Computed values

## Cr2Al4SiB2 (space group Cmmm), double counting: fixed, kelvin: 600, wavelength: 633
r²SCAN+DMFT at 600 K with a fixed double counting, paramagnetic, from the conductivity under 0.5 eV results
plasma energy of the conductivity under 0.5 eV by DMFT: 6.93 eV